Calculated properties

Crystal; Space group; Functional; Nearest neighbours (Ca–N) [Å]; Nearest neighbours (Ca–In) [Å]
Ca9In3N2; P-3m1; r²SCAN; 2.34; 3.51